Computed values

According to DFT-r2SCAN, a Co_Al center in non-crystalline Zr2Al2O7 (⟨…⟩ over sites) (remark: the same calculation in HSE06 failed its lab check; a learned potential made the glass) has a (+1/0) level relative to the valence band maximum of 0.78 eV, a (0/-1) level relative to the valence band maximum of 1.99 eV and a (-1/-2) level relative to the valence band maximum of 3.69 eV.

At the DFT-HSE06 level, rhombohedral SrFeTiP3O12 [R3c, #161] shows a largest sphere-integrated Fe moment magnitude of 4.08 μ_B.

According to EAM (force field), Fe3CoPtNi7 [Pmmm] has a frequency of the lowest Γ-point optical mode (negative values denote imaginary frequencies) of 87.25 cm-1.

At the DFT-r2SCAN level, trigonal Zn2ScGe3 [P3m1, #156] shows a magnetic moment per atom of 0.00 μ_B/atom.

At the DFT-HSE06 level, the (001) surface of Ag2CuPSe4 [I-4] (ending in Ag (out of AgCu) over 2 Se, from the bulk band edges) shows a surface EA of 4.06 eV.

According to DD-r²SCANH with spin-orbit coupling, rock-salt BaO [Fm-3m] has a DD-r2SCANH minimum direct gap minus fundamental gap of 0.00 eV.

According to DFT-r2SCAN, Hf3RhPd2Al3 [P-62m] has an optical reflectivity R at 450 nm of 53 %, an optical reflectivity R at 550 nm of 56 %, an optical reflectivity R at 633 nm of 58 % and an optical reflectivity R at 650 nm of 57 %.

At the DFT-r2SCAN level, TiTa3C4 [I4/mmm] shows a G of 232 GPa and an elastic modulus (E) of 562 GPa.